DFT results

crystal, symmetry, theory, result
monoclinic TlIn(SeO4)2, C2/m, DFT-r2SCAN, per-atom electron population of the occupied In(5p) states 0.7; centroid of the occupied In 5p PDOS (E_VBM = 0) -4.66 eV; per-atom electron population of the occupied Se(4p) states 1.4; centroid of the occupied Se 4p PDOS (E_VBM = 0) -5.34 eV; per-atom electron population of the occupied O(2p) states 4.8; centroid of the occupied O 2p PDOS (E_VBM = 0) -2.25 eV
AcMn3Ga4O12, Im-3, r2SCAN+U, per-atom electron population of the occupied Mn(3d) states 4.9; centroid of the occupied Mn 3d PDOS (E_VBM = 0) -2.96 eV; per-atom electron population of the occupied Ga(4s) states 0.5; centroid of the occupied Ga 4s PDOS (E_VBM = 0) -5.86 eV; per-atom electron population of the occupied Ga(4p) states 0.7; centroid of the occupied Ga 4p PDOS (E_VBM = 0) -3.72 eV
zincite (zinc oxide), -, DFT-r2SCAN, per-atom electron population of the occupied Zn(3d) states 9.9; centroid of the occupied Zn 3d PDOS (E_VBM = 0) -4.62 eV; per-atom electron population of the occupied O(2p) states 5.4; centroid of the occupied O 2p PDOS (E_VBM = 0) -3.14 eV
La2RuC4, Ibam, DFT-r2SCAN, per-atom electron population of the occupied C(2p) states 3.1; centroid of the occupied C 2p PDOS (EF = 0) -4.57 eV
tetragonal Ni4RhPt5, P4/mmm, DFT-r2SCAN, per-atom electron population of the occupied Ni(3d) states 8.7; centroid of the occupied Ni 3d PDOS (EF = 0) -2.06 eV; per-atom electron population of the occupied Rh(4d) states 8.2; centroid of the occupied Rh 4d PDOS (EF = 0) -2.71 eV; per-atom electron population of the occupied Pt(5d) states 9.0; centroid of the occupied Pt 5d PDOS (EF = 0) -3.70 eV
triclinic RuBr2F6, P-1, r2SCAN+rVV10, per-atom electron population of the occupied Ru(4d) states 5.2; centroid of the occupied Ru 4d PDOS (E_VBM = 0) -4.34 eV; per-atom electron population of the occupied Br(4p) states 4.4; centroid of the occupied Br 4p PDOS (E_VBM = 0) -2.79 eV; per-atom electron population of the occupied F(2p) states 5.5; centroid of the occupied F 2p PDOS (E_VBM = 0) -3.13 eV
ZrNbTe4, P2/m, r2SCAN+rVV10, per-atom electron population of the occupied Te(5p) states 4.2; centroid of the occupied Te 5p PDOS (EF = 0) -2.98 eV
tetragonal Bi4Po2O9Br2, P4mm, r2SCAN+rVV10, per-atom electron population of the occupied Bi(6s) states 1.8; centroid of the occupied Bi 6s PDOS (E_VBM = 0) -8.02 eV; per-atom electron population of the occupied Bi(6p) states 1.3; centroid of the occupied Bi 6p PDOS (E_VBM = 0) -3.40 eV; per-atom electron population of the occupied Po(6p) states 1.8; centroid of the occupied Po 6p PDOS (E_VBM = 0) -4.23 eV
HfZn11Al, C2/m, DFT-r2SCAN, per-atom electron population of the occupied Hf(5d) states 3.9; centroid of the occupied Hf 5d PDOS (EF = 0) -2.24 eV; per-atom electron population of the occupied Zn(3d) states 10; centroid of the occupied Zn 3d PDOS (EF = 0) -8.14 eV; per-atom electron population of the occupied Al(3p) states 3.6; centroid of the occupied Al 3p PDOS (EF = 0) -4.61 eV
Dy2Mo3O10(SeO3)2·H2O, P21/m, DFT-r2SCAN, per-atom electron population of the occupied Se(4p) states 2.1; centroid of the occupied Se 4p PDOS (E_VBM = 0) -4.93 eV; per-atom electron population of the occupied O(2p) states 4.8; centroid of the occupied O 2p PDOS (E_VBM = 0) -3.19 eV
monoclinic Y2ZnPdO6, P21/c, DFT-r2SCAN, per-atom electron population of the occupied O(2p) states 5.0; centroid of the occupied O 2p PDOS (E_VBM = 0) -2.61 eV
triclinic C16H30Cl4N4O2U, P-1, r2SCAN+rVV10, per-atom electron population of the occupied Cl(3p) states 5.5; centroid of the occupied Cl 3p PDOS (E_VBM = 0) -1.03 eV
tetragonal Sr2GdRuO6, I4/m, DFT-r2SCAN, per-atom electron population of the occupied O(2p) states 5.0; centroid of the occupied O 2p PDOS (E_VBM = 0) -2.62 eV
monoclinic Ag3InBr8, C2/m, r2SCAN+rVV10, per-atom electron population of the occupied Ag(4d) states 9.7; centroid of the occupied Ag 4d PDOS (EF = 0) -3.15 eV; per-atom electron population of the occupied In(5s) states 0.9; centroid of the occupied In 5s PDOS (EF = 0) -6.58 eV; per-atom electron population of the occupied In(5p) states 1.5; per-atom electron population of the occupied Br(4p) states 5.4
rhombohedral HgP2, R3m, r2SCAN+rVV10, per-atom electron population of the occupied Hg(5d) states 10; centroid of the occupied Hg 5d PDOS (E_VBM = 0) -5.77 eV; per-atom electron population of the occupied P(3p) states 3.3; centroid of the occupied P 3p PDOS (E_VBM = 0) -4.51 eV
tetragonal TbZn2PN4, I-42m, DFT-r2SCAN, per-atom electron population of the occupied Tb(5d) states 1.6; centroid of the occupied Tb 5d PDOS (E_VBM = 0) -3.73 eV; per-atom electron population of the occupied Zn(3d) states 9.9; centroid of the occupied Zn 3d PDOS (E_VBM = 0) -6.22 eV; per-atom electron population of the occupied P(3p) states 1.2; centroid of the occupied P 3p PDOS (E_VBM = 0) -5.76 eV
monoclinic KNaCoCl4, P21/m, r2SCAN+U+rVV10, per-atom electron population of the occupied K(3p) states 6.0; centroid of the occupied K 3p PDOS (E_VBM = 0) -11.70 eV; per-atom electron population of the occupied Co(3d) states 7.2; centroid of the occupied Co 3d PDOS (E_VBM = 0) -2.67 eV; per-atom electron population of the occupied Cl(3p) states 5.7; centroid of the occupied Cl 3p PDOS (E_VBM = 0) -1.65 eV
orthorhombic Cr3GeC, Cmcm, DFT-r2SCAN, per-atom electron population of the occupied Cr(3d) states 5.1; centroid of the occupied Cr 3d PDOS (EF = 0) -2.51 eV; per-atom electron population of the occupied Ge(4s) states 1.3; centroid of the occupied Ge 4s PDOS (EF = 0) -9.66 eV; per-atom electron population of the occupied Ge(4p) states 3.0; centroid of the occupied Ge 4p PDOS (EF = 0) -3.97 eV
monoclinic C18H11BF2N2O2, P21, r2SCAN+rVV10, per-atom electron population of the occupied O(2p) states 4.4; centroid of the occupied O 2p PDOS (E_VBM = 0) -5.08 eV; per-atom electron population of the occupied N(2p) states 3.3; centroid of the occupied N 2p PDOS (E_VBM = 0) -5.59 eV; per-atom electron population of the occupied F(2p) states 5.5; centroid of the occupied F 2p PDOS (E_VBM = 0) -4.94 eV
CaAg2, Cmcm, DFT-r2SCAN, per-atom electron population of the occupied Ag(4d) states 9.9; centroid of the occupied Ag 4d PDOS (EF = 0) -4.95 eV
triclinic C25H30Ag2B2F8N10O2, P1, r2SCAN+rVV10, per-atom electron population of the occupied F(2p) states 5.6; centroid of the occupied F 2p PDOS (E_VBM = 0) -5.06 eV
C22H38N2O6S2, P-1, r2SCAN+rVV10, per-atom electron population of the occupied C(2p) states 3.0; centroid of the occupied C 2p PDOS (E_VBM = 0) -4.43 eV; per-atom electron population of the occupied H(1s) states 0.6; centroid of the occupied H 1s PDOS (E_VBM = 0) -4.82 eV; per-atom electron population of the occupied O(2p) states 4.9; centroid of the occupied O 2p PDOS (E_VBM = 0) -2.91 eV
monoclinic CoPt3Te8, C2/m, r2SCAN+rVV10, per-atom electron population of the occupied Co(3d) states 8.0; centroid of the occupied Co 3d PDOS (EF = 0) -1.88 eV; per-atom electron population of the occupied Pt(5d) states 8.8; centroid of the occupied Pt 5d PDOS (EF = 0) -4.27 eV; per-atom electron population of the occupied Te(5s) states 1.9; centroid of the occupied Te 5s PDOS (EF = 0) -11.89 eV
rhombohedral Gd3InO6, R-3, DFT-r2SCAN, per-atom electron population of the occupied In(5p) states 0.7; centroid of the occupied In 5p PDOS (E_VBM = 0) -2.76 eV; per-atom electron population of the occupied O(2p) states 4.9; centroid of the occupied O 2p PDOS (E_VBM = 0) -1.54 eV
triclinic Mn2CrSe4, P-1, DFT-r2SCAN, per-atom electron population of the occupied Mn(3d) states 5.3; centroid of the occupied Mn 3d PDOS (EF = 0) -3.33 eV; per-atom electron population of the occupied Cr(3d) states 4.8; centroid of the occupied Cr 3d PDOS (EF = 0) -2.60 eV; per-atom electron population of the occupied Se(4p) states 4.7; centroid of the occupied Se 4p PDOS (EF = 0) -3.30 eV
K2PdCl4F2, I4/mmm, DFT-r2SCAN, per-atom electron population of the occupied K(3p) states 6.0; centroid of the occupied K 3p PDOS (E_VBM = 0) -11.31 eV; per-atom electron population of the occupied Pd(4d) states 8.0; centroid of the occupied Pd 4d PDOS (E_VBM = 0) -3.44 eV; per-atom electron population of the occupied Cl(3p) states 5.4; centroid of the occupied Cl 3p PDOS (E_VBM = 0) -1.54 eV
triclinic C12H16BrNO3, P-1, r2SCAN+rVV10, per-atom electron population of the occupied N(2p) states 3.5; centroid of the occupied N 2p PDOS (E_VBM = 0) -5.36 eV; per-atom electron population of the occupied Br(4p) states 5.1; centroid of the occupied Br 4p PDOS (E_VBM = 0) -1.45 eV
monoclinic C13H15NOS2, P21, r2SCAN+rVV10, per-atom electron population of the occupied N(2p) states 3.3; centroid of the occupied N 2p PDOS (E_VBM = 0) -6.01 eV; per-atom electron population of the occupied S(3p) states 4.1; centroid of the occupied S 3p PDOS (E_VBM = 0) -2.10 eV
tetragonal CaSn2Sb, P4/mmm, r2SCAN+rVV10, per-atom electron population of the occupied Sb(5p) states 3.7; centroid of the occupied Sb 5p PDOS (EF = 0) -2.82 eV
Rb4PoO, Cmcm, r2SCAN+rVV10, per-atom electron population of the occupied Rb(4p) states 6.0; centroid of the occupied Rb 4p PDOS (E_VBM = 0) -11.43 eV; per-atom electron population of the occupied Po(6p) states 5.3; centroid of the occupied Po 6p PDOS (E_VBM = 0) -1.21 eV; per-atom electron population of the occupied O(2p) states 5.4; centroid of the occupied O 2p PDOS (E_VBM = 0) -0.34 eV
trigonal CsVMo2O8, P-3m1, r2SCAN+U, per-atom electron population of the occupied O(2p) states 4.8; centroid of the occupied O 2p PDOS (E_VBM = 0) -3.87 eV
tetragonal Y3Ir2Ag, P4/mmm, DFT-r2SCAN, per-atom electron population of the occupied Y(4d) states 2.1; centroid of the occupied Y 4d PDOS (EF = 0) -2.66 eV; per-atom electron population of the occupied Ir(5d) states 8.1; centroid of the occupied Ir 5d PDOS (EF = 0) -2.66 eV; per-atom electron population of the occupied Ag(4d) states 9.8; centroid of the occupied Ag 4d PDOS (EF = 0) -5.27 eV